Within r2SCAN, monoclinic Rb₃YbF₆ (space group P2₁/c) is found to have a volume of the unit cell (20 atoms) of 409.8 Å³.
BaSeI (space group Immm) was studied in PET-MAD-S 1.6 (machine-learned potential), where its volume of the unit cell equals 498.9 Å³, its number of atoms in the cell equals 12 and its volume per atom equals 41.58 Å³.